Calculated properties

| formula | method | remark | density [g/cm^3] |
|---|---|---|---|
| aluminum magnesium oxynitride glass (Mg/(Al+Mg) = 0.32, N/(N+O) = 0.17) | r2SCAN+rVV10 | a learned potential made the glass | 2.97 |